{"compound": "δ′-NbN", "space_group": "P63/mmc", "method": "DFT (PBEsol)", "average DOS within approximately ±0.2 eV of the Fermi level [states/eV per atom]": 0.206, "⟨vF⟩ [10⁵ m/s]": 4.704}
{"compound": "SnZrY", "space_group": "P4/nmm, no. 129", "method": "DFT-LDA", "average DOS within approximately ±0.2 eV of the Fermi level [states/eV per atom]": 0.855}
{"compound": "AuPdRhLa", "space_group": "Pmmm, no. 47", "method": "DFT (PBEsol)", "average DOS within approximately ±0.2 eV of the Fermi level [states/eV per atom]": 0.430, "⟨vF⟩ [10⁵ m/s]": 4.999, "Hill shear modulus [GPa]": 51.98, "Hill Young's modulus EH [GPa]": 138.5, "isotropically averaged Drude plasma energy [eV]": 4.463, "orientation-averaged ρλ product [10⁻¹⁶ Ω m²]": 15.25}
{"compound": "AlCuPt2", "space_group": "P2/m, no. 10", "system": "-1% uniaxial deformation along [001]", "method": "AM05", "average DOS within approximately ±0.2 eV of the Fermi level [states/eV per atom]": 0.497, "⟨vF⟩ [10⁵ m/s]": 4.951}
{"compound": "Sc3NiIn2", "space_group": "P4/mmm", "method": "MS0", "average DOS within approximately ±0.2 eV of the Fermi level [states/eV per atom]": 0.518, "spin polarisation in the vicinity of the Fermi level [%]": 17.78, "max. atomic spin moment ms [μ_B]": 0.329}
{"compound": "W2SnSe4Te2", "space_group": "P3m1, no. 156", "method": "hybrid DFT (HSE06)", "average DOS within approximately ±0.2 eV of the Fermi level [states/eV per atom]": 0.179}
{"compound": "AuBa2", "space_group": "R-3m, no. 166", "method": "LDA (VWN)", "average DOS within approximately ±0.2 eV of the Fermi level [states/eV per atom]": 0.868, "⟨vF⟩ [10⁵ m/s]": 4.054}
{"compound": "CdIrSr2", "space_group": "Cm, no. 8", "system": "biaxially strained by +1.5% in the (001) plane", "method": "hybrid DFT (HSE06)", "average DOS within approximately ±0.2 eV of the Fermi level [states/eV per atom]": 0.623, "⟨vF⟩ [10⁵ m/s]": 4.432, "strain-induced change in total energy [meV per atom]": 4.821, "average in-plane stress (tensile positive) [GPa]": 1.495}
{"compound": "V4Mn5", "space_group": "I4/mmm", "system": "+3% shear strain between [001] and [100]", "method": "DFT (r2SCAN)", "average DOS within approximately ±0.2 eV of the Fermi level [states/eV per atom]": 0.852, "strain-induced change in total energy [meV per atom]": 3.320, "shear stress component [GPa]": 2.972}
{"compound": "GaTi4N2S", "space_group": "P-6m2, no. 187", "method": "DFT (PBEsol)", "average DOS within approximately ±0.2 eV of the Fermi level [states/eV per atom]": 0.492, "Hill shear modulus [GPa]": 121.2, "Hill Young's modulus EH [GPa]": 297.1, "stiffness matrix element C11 [GPa]": 320.3, "stiffness matrix element C12 [GPa]": 97.96, "stiffness matrix element C13 [GPa]": 114.9}
{"compound": "AuSc2O2", "space_group": "I4/mmm, no. 139", "method": "DFT (r2SCAN)", "average DOS within approximately ±0.2 eV of the Fermi level [states/eV per atom]": 0.155, "isotropically averaged Drude plasma energy [eV]": 4.450, "ħω_p,ab [eV]": 5.435, "ωp ∥ c [eV]": 0.576, "orientation-averaged ρλ product [10⁻¹⁶ Ω m²]": 20.97, "basal-plane ρλ [10⁻¹⁶ Ω m²]": 14.06}
{"compound": "β-PtAl", "method": "DFT (r2SCAN)", "average DOS within approximately ±0.2 eV of the Fermi level [states/eV per atom]": 0.320}